Crystal	Symmetry	Functional	Calculated E_g sampled on the k-grid (possibly larger than the full-zone gap, set to 0 when less than 0.1 eV) [eV]
Mn3CoF8	P-4	PBE+U	3.76